| Crystal | Space group | System | Method | Result |
|---|---|---|---|---|
| monoclinic GeOSe | P2_1/c | at 300 K | r2SCAN+rVV10 | percentage ratio of third-order to harmonic forces under classical thermal sampling 16 |
| trigonal F6MnZn | P-31c | at 300 K | r2SCAN+U | percentage ratio of third-order to harmonic forces under classical thermal sampling 17; 100 × τ_4ph⁻¹/τ_total⁻¹ for heat-carrying modes 9; tunnelling contribution as a percentage of thermal conductivity 8 |
| CaGe(SO4)3 | R3c | at 300 K | DFT (r2SCAN) | percentage ratio of third-order to harmonic forces under classical thermal sampling 13 |
| tetragonal Ag2S4SnZn | I-42m | at 300 K | DFT (r2SCAN) | percentage ratio of third-order to harmonic forces under classical thermal sampling 22; 100 × τ_4ph⁻¹/τ_total⁻¹ for heat-carrying modes 32; tunnelling contribution as a percentage of thermal conductivity 9 |
| monoclinic BBiCo2O10P2 | P2_1/m | at 300 K | r2SCAN+U | percentage ratio of third-order to harmonic forces under classical thermal sampling 13; 100 × τ_4ph⁻¹/τ_total⁻¹ for heat-carrying modes 6; tunnelling contribution as a percentage of thermal conductivity 11 |
| luzonite-type In0.75Ga0.25As | P-43m | at 300 K | r2SCAN+rVV10 | percentage ratio of third-order to harmonic forces under classical thermal sampling 17; 100 × τ_4ph⁻¹/τ_total⁻¹ for heat-carrying modes 16; tunnelling contribution as a percentage of thermal conductivity 1 |
| orthorhombic As2O9Zr2 | Cmce | at 600 K | DFT (r2SCAN) | percentage ratio of third-order to harmonic forces under classical thermal sampling 20; 100 × τ_4ph⁻¹/τ_total⁻¹ for heat-carrying modes 37; tunnelling contribution as a percentage of thermal conductivity 45 |